Computed values

LaPd3 [P6_3/mmc] by PBEsol+SOC -> electronic DOS in a window of about ±0.4 eV centered on the Fermi energy 0.472 states/eV per atom